* CaCoSi2 (Cmcm), (010) slab, no spin: DFT-r2SCAN specific surface energy 1.1 J m-2